compound  space group  system  functional  remark  result
orthorhombic MgZnO₂  Pmc2₁  nitrogen-for-oxygen substitution (N_O), site 2a: 0 0.16 0.62  HSE06 hybrid DFT  -  emission FWHM at 300 K for hole capture in charge state -1 0.58 eV
tetragonal KNaLaNbO₅  P4/nmm  titanium-for-niobium substitution (Ti_Nb)  r²SCAN with HSE06 band edges  further charges may be stable  spectral width of the emission at T = 300 K (e⁻ capture, initial q = 0) 0.75 eV
rhombohedral Ba₃Sc₄O₉  R3̄m  lanthanum-for-barium substitution (La_Ba), direct coordinates 0 0 0.42, Wyckoff symbol 6c  r²SCAN with HSE06 band edges  -  emission FWHM at 300 K for hole capture in charge state 0 0.50 eV
orthorhombic SrSnO₃  Imma  strontium-site vacancy (V_Sr)  r²SCAN with HSE06 band edges  The perfect crystal gains by a distortion that a defect or a carrier set off in another calculation, so it is probably unstable at 0 K, and these numbers are for the undistorted form  spectral width of the emission at T = 300 K (e⁻ capture, initial q = -1) 0.59 eV
tetragonal Cu₂BeSiS₄  I4̄2m  sulfur-site vacancy (V_S)  r²SCAN with HSE06 band edges  -  emission FWHM at 300 K for hole capture in charge state -1 0.45 eV
brannerite-type CdV₂O₆  C2/m  antisite vanadium on the cadmium sublattice  r²SCAN with HSE06 band edges  further charges may be stable  spectral width of the emission at T = 300 K (e⁻ capture, initial q = +2) 0.55 eV
α-Al₂O₃  -  boron-for-oxygen substitution (B_O)  HSE06 hybrid DFT  further charges may be stable  emission FWHM at 300 K for hole capture in charge state +1 0.92 eV
Si2ON2  Cmc21  Mo on Si's site  r²SCAN with HSE06 band edges  further charges may be stable  spectral width of the emission at T = 300 K (e⁻ capture, initial q = +1) 0.70 eV
Gd2S3-type Y₂O₃  -  carbon-for-oxygen substitution (C_O), direct coordinates 0.13 0.25 0.78, Wyckoff symbol 4c  r²SCAN with HSE06 band edges  further charges may be stable  emission FWHM at 300 K for hole capture in charge state +1 0.65 eV
orthorhombic Te₂SO₇  Pmn2₁  oxygen-site vacancy (V_O), site 2a: 0 0.06 0.09  r²SCAN+rVV10 with HSE06 band edges  further charges may be stable; The perfect crystal gains by a distortion that a defect or a carrier set off in another calculation, so it is probably unstable at 0 K, and these numbers are for the undistorted form  spectral width of the emission at T = 300 K (e⁻ capture, initial q = +2) 0.75 eV
BaLaAuTeSe2  Cmcm  V on La's site  r²SCAN+rVV10 with HSE06 band edges  further charges may be stable  spectral width of the emission at T = 300 K (e⁻ capture, initial q = 0) 0.33 eV
tetragonal Li₅TlO₄  P4₂/nmc  antisite thallium on the lithium sublattice (Tl_Li), 8f lattice site located at 0.12, 0.88, 0.25  r²SCAN with HSE06 band edges  further charges may be stable  emission FWHM at 300 K for hole capture in charge state +1 0.53 eV
cubic Hf₃GeO₈  P4̄3m  antisite germanium on the hafnium sublattice (Ge_Hf)  r²SCAN with HSE06 band edges  -  emission FWHM at 300 K for hole capture in charge state -2 0.69 eV
8H-ZnS  P63mc  interstitial H  r²SCAN with HSE06 band edges  -  emission FWHM at 300 K for hole capture in charge state -1 0.48 eV
Ba2CaPd3O6  Fmmm  Pd vacancy, site 16n at 0.16 0 0.15  r²SCAN with HSE06 band edges  further charges may be stable  spectral width of the emission at T = 300 K (e⁻ capture, initial q = -1) 0.47 eV
tetragonal In₂AsP  I4̄2d  nickel-for-indium substitution (Ni_In)  r²SCAN+rVV10 with HSE06 band edges  -  emission FWHM at 300 K for hole capture in charge state -1 0.21 eV
monoclinic Li₃SbO₄  P2/c  silicon-for-antimony substitution (Si_Sb)  r²SCAN with HSE06 band edges  -  spectral width of the emission at T = 300 K (e⁻ capture, initial q = 0) 0.86 eV
cubic Ba₂AlNbO₆  Fm3̄m  barium-site vacancy (V_Ba)  r²SCAN with HSE06 band edges  further charges may be stable  spectral width of the emission at T = 300 K (e⁻ capture, initial q = -1) 0.64 eV
stannite Cu₂CdSiTe₄  -  indium-for-cadmium substitution (In_Cd)  r²SCAN+rVV10 with HSE06 band edges  -  emission FWHM at 300 K for hole capture in charge state 0 0.26 eV
Ca4MgSi2N6  Fddd  Si vacancy  r²SCAN with HSE06 band edges  -  emission FWHM at 300 K for hole capture in charge state -1 0.67 eV
LuBiO3  Pnma  Bi on Lu's site  r²SCAN with HSE06 band edges  further charges may be stable  spectral width of the emission at T = 300 K (e⁻ capture, initial q = +2) 0.69 eV
cubic Li₃NbO₄  I4̄3m  interstitial niobium (Nbᵢ)  HSE06 hybrid DFT  -  emission FWHM at 300 K for hole capture in charge state +4 0.77 eV
Li2O  Fm-3m  S on O's site  r²SCAN with HSE06 band edges  -  spectral width of the emission at T = 300 K (e⁻ capture, initial q = +1) 0.65 eV
triclinic Hf₃ZrO₈  P1  neodymium-for-zirconium substitution (Nd_Zr)  r²SCAN with HSE06 band edges  -  spectral width of the emission at T = 300 K (e⁻ capture, initial q = 0) 0.75 eV
zinc-blende CdTe  F-43m  Cr on Cd's site  HSE06 hybrid DFT  -  emission FWHM at 300 K for hole capture in charge state -1 0.21 eV
orthorhombic GeAsSe  Pnna  nitrogen-for-selenium substitution (N_Se)  HSE06 hybrid DFT  -  spectral width of the emission at T = 300 K (e⁻ capture, initial q = 0) 0.35 eV
CaSc2S4  Pnma  interstitial Sc  r²SCAN with HSE06 band edges  further charges may be stable  emission FWHM at 300 K for hole capture in charge state +2 0.34 eV
monoclinic TaOI₂  C2/m  chlorine-for-oxygen substitution (Cl_O)  r²SCAN+rVV10 with HSE06 band edges  further charges may be stable  emission FWHM at 300 K for hole capture in charge state 0 0.28 eV
double perovskite Sr₂DyNbO₆  -  vanadium-for-niobium substitution  r²SCAN with HSE06 band edges  further charges may be stable  emission FWHM at 300 K for hole capture in charge state -1 0.62 eV
monoclinic Zn₂WO₄  C2/c  antisite tungsten on the zinc sublattice (W_Zn)  r²SCAN with HSE06 band edges  -  spectral width of the emission at T = 300 K (e⁻ capture, initial q = +1) 0.42 eV
monoclinic BaSc₂Si₃O₁₀  P2₁/m  barium-site vacancy (V_Ba)  r²SCAN with HSE06 band edges  further charges may be stable  spectral width of the emission at T = 300 K (e⁻ capture, initial q = -1) 0.79 eV
tetragonal BaSr₂GaO₄F  I4/mcm  nitrogen-for-oxygen substitution (N_O)  r²SCAN with HSE06 band edges  -  spectral width of the emission at T = 300 K (e⁻ capture, initial q = 0) 0.60 eV